r2SCAN+D3(BJ) gives CdI2-type HfS<sub>2</sub> (+3.6% shear, axes [1-100] and [11-20]) an avg. NN distance r<sub>NN</sub> of 2.519 Å, a shortest Hf–X distance (X in the first shell) of 2.519 Å and a first-shell Hf bond distance (max.) of 2.550 Å. HSE06 with spin–orbit coupling predicts that n-type carriers in rocksalt SrPo has a Seebeck coefficient α for a doping density of 1e+18/cm³ at 300 K of -472 μV/K, a Seebeck coefficient α for a doping density of 1e+19/cm³ at 300 K of -277 μV/K, a Seebeck coefficient α for a doping density of 1e+20/cm³ at 300 K of -108 μV/K and a Seebeck coefficient α for a doping density of 1e+21/cm³ at 300 K of -28 μV/K. DFT-HSE06 gives Ag<sub>3</sub>SbS<sub>4</sub> [Pmn2<sub>1</sub>] a calculated smallest direct band-gap energy E<sub>g</sub>,dir of 1.19 eV and a bandgap calculated with spin–orbit coupling (SOC) of 1.18 eV. DFT-r2SCAN gives RhPdAgO<sub>4</sub> [Imma] (T/K = 300) a size of cubic forces relative to harmonic forces in per cent for classical thermal motion of 14, a 100 × τ<sub>4ph</sub>⁻¹/τ<sub>total</sub>⁻¹ for heat-carrying modes of 6 and a coherences' conductivity κ<sub>C</sub> as a percentage of total lattice thermal conductivity of 5. DFT-HSE06 gives NaInTe [Cmcm] a calculated VBM–CBM gap of 0.36 eV. DFT-PBEsol gives Ni<sub>4</sub>PtCo [Pm] a heat of formation of -0.01 eV atom⁻¹. DFT-r2SCAN predicts that MgGa4 [Imma] has a G of 12.3 GPa, an elastic modulus of 34.4 GPa, a Poisson's ratio of 0.40, a ρ<sub>calc</sub> of 5.59 g/cm3, a B of 57.0 GPa and a universal anisotropy index A^U of 1.8. r2SCAN+rVV10 and r2SCAN predicts that Se<sub>2</sub>O<sub>2</sub>F<sub>2</sub> [C2] (remark: signs depend on the cell's orientation) has a piezoelectric stress coefficient e<sub>34</sub> of 0.29 C/m2 and a piezoelectric stress coefficient e<sub>36</sub> of -0.06 C/m2. r2SCAN+rVV10 and r2SCAN predicts that BiSeI [Pnma] has an effective longitudinal optical phonon frequency of 13 meV. DFT-r2SCAN predicts that Sn<sub>2</sub>Rh<sub>4</sub>Ni<sub>2</sub>B [I4/mmm] has a nearest-neighbour Ni–B distance of 1.97 Å, a nearest-neighbour Rh–B distance of 2.04 Å and a nearest-neighbour Rh–Sn distance of 2.76 Å. DFT-r2SCAN predicts that MoCuO<sub>4</sub> [P-1] has an O a-axis RMS displacement at 298 K of 0.107 Å, an rms vibrational amplitude of O in the b direction at 298 K of 0.096 Å and an O c-axis RMS displacement at 298 K of 0.093 Å. r2SCAN+rVV10 predicts that Bi<sub>2</sub>MoS [C2/m] has a CIE 1976 lightness of 78, an a* value of 0.00, a CIE b* of 3 and a C* value in CIELAB color space of 3. DFT-r2SCAN predicts that Ga<sub>3</sub>V<sub>4</sub>Nb<sub>2</sub>C<sub>3</sub> [C2/c] has a heat of formation of -0.59 eV atom⁻¹. r2SCAN+U predicts that Pu<sub>2</sub>KCs<sub>3</sub>Br<sub>9</sub> [P-1] has a K-site V<sub>zz</sub> of -0.53 ×10²¹ V/m², a η<sub>Q</sub>(K) of 0.09, a magnitude of the K quadrupole coupling constant of 0.771 MHz and a K NQR frequency ν<sub>NQR</sub> (highest line) of 0.386 MHz. DFT-r2SCAN gives SnAl<sub>3</sub>Hf<sub>12</sub> [P4/mmm] a calculated VBM–CBM gap of 0.00 eV. r2SCAN+rVV10 with HSE06 band edges gives I-43d Y2C3(110) on P-421m BaS3(001) (remark: this method failed a lab check: a barrier's change between two metals on one substrate) a Schottky barrier to the conduction band of 0.39 eV and a Schottky barrier to the valence band of 2.06 eV.